Calculations on HoNiAl4 (Cmcm, no. 63) with r²SCAN yield a colour CIELAB (L*) of 80, a colour CIELAB (a*) of -1, a colour CIELAB (b*) of -1 and a colour CIELAB (C*) of 1.

With r²SCAN, we obtain for Ti4AlSn (C2/m, no. 12) a colour CIELAB (L*) of 78, a colour CIELAB (a*) of 0.00, a colour CIELAB (b*) of 2 and a colour CIELAB (C*) of 2.